Simulation summary

When fluorine at the oxygen position in Ni₂O₇Sc₂ (Fd3̄m, #227) (Wyckoff position 48f (0.34, 0.12, 0.12), chemical potentials set by the host's decomposition products) is calculated with r2SCAN with HSE06 band edges (remark: further charges may be stable), the defect formation energy of the +1 charge state for E_F at the valence band edge is -0.59 eV, the defect formation energy of the 0 charge state for E_F at the valence band edge is 1.04 eV and the defect formation energy of the -1 charge state for E_F at the valence band edge is 3.84 eV.

When Ge vacancy in stannite Cu2ZnGeSe4 (I-42m) (in the growth that favours it most) is calculated with r2SCAN with HSE06 band edges, the defect formation energy of the +2 charge state for E_F at the valence band edge is 2.91 eV, the defect formation energy of the +1 charge state for E_F at the valence band edge is 3.14 eV, the defect formation energy of the -1 charge state for E_F at the valence band edge is 3.67 eV, the defect formation energy of the -2 charge state for E_F at the valence band edge is 3.90 eV and the defect formation energy of the -3 charge state for E_F at the valence band edge is 5.01 eV.